Simulation summary

Ti3MgC (#221) by PET-OMAD-S (machine-learned potential) → volume of the unit cell 74.59 Å³, number of formula units Z 1, volume per atom 14.92 Å³
KMgFeF6 (#74) by PBE+U → volume of the unit cell (36 atoms) 562.7 Å³
Li2PdI6 (#162) by r²SCAN+D3(BJ) → volume of the unit cell 292.1 Å³, number of atoms in the cell 9, volume per atom 32.46 Å³
Li2SrAsH (Cmcm) by vdW-DF-cx → volume of the unit cell 345.9 Å³, number of atoms in the cell 20
Mg5Rh2Zn5 (C2/m) by r2SCAN meta-GGA → volume of the unit cell 399.8 Å³, number of formula units Z 2, volume per atom 16.66 Å³
GaSeI (#160) by HSE06+D3 → volume of the unit cell (hexagonal axes) 258.8 Å³, number of atoms in the cell 9, volume per atom 28.76 Å³
NaLi3S2 (#26) by r²SCAN+rVV10 → volume of the unit cell 190.0 Å³, number of formula units Z 2
CoNi3Pt2 (#13) by r2SCAN meta-GGA → volume of the unit cell 149.4 Å³, number of formula units Z 2